{"compound": "TaNbCu2Al2", "space_group": "Amm2", "method": "DFT (r2SCAN)", "reflectance (450 nm) [%]": 51, "reflectance (550 nm) [%]": 55, "reflectance (633 nm) [%]": 58, "reflectance (650 nm) [%]": 59}
{"compound": "KEu(SO4)2·H2O", "space_group": "P21/c", "method": "hybrid DFT (HSE06)", "computed band gap [eV]": 2.93}
{"compound": "Ca2Ag4ZnAl3", "space_group": "P-4m2", "method": "DFT (r2SCAN)", "width of hyperbolic range [eV]": 0.00, "mean interband ε2 from 800 to 2500 nm": 32}
{"compound": "La₄Ga₂O₉ cuspidine", "method": "DFT (r2SCAN)", "rms displacement at 298 K (La, a) [Å]": 0.071, "rms displacement at 298 K (La, b) [Å]": 0.072, "rms displacement at 298 K (La, c) [Å]": 0.078, "rms displacement at 298 K (Ga, a) [Å]": 0.074, "rms displacement at 298 K (Ga, b) [Å]": 0.070, "rms displacement at 298 K (Ga, c) [Å]": 0.071}
{"compound": "LiNbO3-type ZnTiO₃", "system": "substitutional In impurity at the Ti site, substitution level 1/14", "method": "hybrid DFT (HSE06)", "remark": "doubtful: it includes the strain energy of another functional's geometry", "substitution energy [eV]": 7.83}
{"compound": "Ga₃AlP₂Sb₂", "space_group": "Cmm2", "system": "+4.5% strain along [001], no Poisson relaxation", "method": "hybrid DFT (HSE06)", "lowest optical phonon at the zone centre (negative if imaginary) [cm⁻¹]": 75.67}
{"compound": "C9H21Cl2N3OPt", "space_group": "P-1", "method": "r2SCAN+rVV10", "electron density of states mass [m_e]": 5.6, "effective density of conduction states at 300 K [per cm³]": 3.4e+20, "distance to the next conduction band [eV]": 0.09, "hole density of states mass [m_e]": 20, "effective density of valence states at 300 K [per cm³]": 2.2e+21, "distance to the next valence band [eV]": 0.34}
{"compound": "Tl₃Zn₂Cl₂F₅", "space_group": "I4/mmm", "method": "r2SCAN+rVV10 shifted to the HSE06 gap", "refractive index at 589 nm (across c)": 2.04, "refractive index at 589 nm (along c)": 2.00}